First-principles data

CsGe7P15 (R3m) (temperature: 900, bands: hse06, carriers: electrons, doping: 19) was studied in AMSET without the carriers' screening of phonons (r²SCAN's bands fitted to HSE06's, with spin-orbit coupling), where its Seebeck coefficient with 10¹⁹ electrons per cm³ at 900 K by AMSET equals -457 μV/K, its peak power factor with electrons at 900 K by AMSET equals 40.8 μW/(cm K²), its peak power factor with electrons at 900 K by AMSET along the best axis equals 49.0 μW/(cm K²), its ratio of the best axis's peak power factor with electrons at 900 K by AMSET to the worst axis's at that doping equals 1.3 and its peak figure of merit with electrons at 900 K for an assumed lattice equals 1.88.